Calculated properties

Calculations on Nb5Ir [Cmmm] with r2SCAN meta-GGA yield an E above hull of 27 meV/atom, an atomization energy per atom of 6.85 eV/atom, a density of states at the Fermi level of 0.53 per eV per atom, a band-structure Sommerfeld coefficient γ_band of 7.56 mJ/(mol K²), a crystallographic density D_x of 10.57 g/cm³ and a formation energy with SOC of -0.305 eV/atom.
Calculations on AgGeIrO₆ [C2/c] with r2SCAN meta-GGA yield an E above hull of 90 meV/atom, an atomization energy per atom of 4.32 eV/atom, a density of states at the Fermi level of 0.11 per eV per atom, a band-structure Sommerfeld coefficient γ_band of 2.25 mJ/(mol K²), a crystallographic density D_x of 7.52 g/cm³ and a formation energy with SOC of -0.895 eV/atom.
With r2SCAN meta-GGA, we obtain for AgLa₂Sn₂ [P4/mbm] an E above hull of 123 meV/atom, an atomization energy per atom of 4.13 eV/atom, a density of states at the Fermi level of 0.60 per eV per atom, a band-structure Sommerfeld coefficient γ_band of 7.10 mJ/(mol K²), a crystallographic density D_x of 7.08 g/cm³ and a formation energy with SOC of -0.681 eV/atom.
Calculations on RbNiNp2S4 [Cmcm] with r2SCAN meta-GGA yield an E above hull of 5 meV/atom, an atomization energy per atom of 4.97 eV/atom, a density of states at the Fermi level of 0.40 per eV per atom, a band-structure Sommerfeld coefficient γ_band of 7.44 mJ/(mol K²), a crystallographic density D_x of 6.47 g/cm³ and a formation energy with SOC of -1.683 eV/atom.
With r2SCAN meta-GGA, we obtain for Ti8AlSb2 [C2/m] an E above hull of 71 meV/atom, an atomization energy per atom of 4.55 eV/atom, a density of states at the Fermi level of 0.53 per eV per atom, a band-structure Sommerfeld coefficient γ_band of 13.8 mJ/(mol K²), a crystallographic density D_x of 5.46 g/cm³ and a formation energy with SOC of -0.354 eV/atom.
Calculations on Ca₂LaSb₂ [P-3m1] with r²SCAN+rVV10 yield an E above hull of 96 meV/atom, an atomization energy per atom of 4.02 eV/atom, a density of states at the Fermi level of 0.68 per eV per atom, a band-structure Sommerfeld coefficient γ_band of 8.00 mJ/(mol K²), a crystallographic density D_x of 4.52 g/cm³ and a formation energy with SOC of -1.169 eV/atom.
With r2SCAN meta-GGA, we obtain for La4In3Sn [Pmm2] an E above hull of 16 meV/atom, an atomization energy per atom of 4.00 eV/atom, a density of states at the Fermi level of 0.61 per eV per atom, a band-structure Sommerfeld coefficient γ_band of 11.52 mJ/(mol K²), a crystallographic density D_x of 6.41 g/cm³ and a formation energy with SOC of -0.734 eV/atom.
Calculations on Au₇GaGe₂ [Cmmm] with r2SCAN meta-GGA yield an E above hull of 61 meV/atom, an atomization energy per atom of 3.44 eV/atom, a density of states at the Fermi level of 0.33 per eV per atom, a band-structure Sommerfeld coefficient γ_band of 7.7 mJ/(mol K²), a crystallographic density D_x of 13.56 g/cm³ and a formation energy with SOC of 0.012 eV/atom.
Calculations on Al₃La₃NiSi₂ [P-62m] with r2SCAN meta-GGA yield an E above hull of 85 meV/atom, an atomization energy per atom of 4.69 eV/atom, a density of states at the Fermi level of 0.46 per eV per atom, a band-structure Sommerfeld coefficient γ_band of 9.72 mJ/(mol K²) and a crystallographic density D_x of 5.19 g/cm³.
With r2SCAN meta-GGA, we obtain for InNb₁₂Sn₃ [Pmmm] an E above hull of 11 meV/atom, an atomization energy per atom of 5.77 eV/atom, a density of states at the Fermi level of 1.43 per eV per atom, a band-structure Sommerfeld coefficient γ_band of 53.8 mJ/(mol K²), a crystallographic density D_x of 8.82 g/cm³ and a formation energy with SOC of -0.182 eV/atom.
With r²SCAN+rVV10, we obtain for AlO₈Pt₃ [R-3m] an E above hull of 162 meV/atom, an atomization energy per atom of 4.79 eV/atom, a density of states at the Fermi level of 0.32 per eV per atom, a band-structure Sommerfeld coefficient γ_band of 9.0 mJ/(mol K²), a crystallographic density D_x of 8.99 g/cm³ and a formation energy with SOC of -1.072 eV/atom.
Calculations on MgSc₃Se₈Y₃ [R-3m] with r2SCAN meta-GGA yield an E above hull of 24 meV/atom, an atomization energy per atom of 5.02 eV/atom, a density of states at the Fermi level of 0.29 per eV per atom, a band-structure Sommerfeld coefficient γ_band of 10.2 mJ/(mol K²) and a crystallographic density D_x of 5.03 g/cm³.
With r2SCAN meta-GGA, we obtain for Co₃NiV₂ [Cmmm] an E above hull of 89 meV/atom, an atomization energy per atom of 4.74 eV/atom, a density of states at the Fermi level of 0.79 per eV per atom, a band-structure Sommerfeld coefficient γ_band of 11.16 mJ/(mol K²) and a crystallographic density D_x of 8.40 g/cm³.
With r²SCAN+rVV10, we obtain for Ba3Pd2As4 [C2/m] an E above hull of 0.0 meV/atom, an atomization energy per atom of 4.17 eV/atom, a density of states at the Fermi level of 0.37 per eV per atom, a band-structure Sommerfeld coefficient γ_band of 7.74 mJ/(mol K²) and a crystallographic density D_x of 6.53 g/cm³.
With r2SCAN meta-GGA, we obtain for TaNi5Al4 [P4/mmm] an E above hull of 23 meV/atom, an atomization energy per atom of 5.14 eV/atom, a density of states at the Fermi level of 0.54 per eV per atom, a band-structure Sommerfeld coefficient γ_band of 12.7 mJ/(mol K²), a crystallographic density D_x of 7.94 g/cm³ and a formation energy with SOC of -0.577 eV/atom.
Calculations on Sc6SnP2Se3 [C2/m] with r2SCAN meta-GGA yield an E above hull of 55 meV/atom, an atomization energy per atom of 5.10 eV/atom, a density of states at the Fermi level of 0.38 per eV per atom, a band-structure Sommerfeld coefficient γ_band of 10.8 mJ/(mol K²), a crystallographic density D_x of 4.58 g/cm³ and a formation energy with SOC of -1.616 eV/atom.